{"formula": "NaSr2BiO", "sg": "#123", "xc": "r2SCAN+rVV10", "electron mass (in the ab plane) [m_e]": 0.29, "electron mass (along c) [m_e]": 0.13}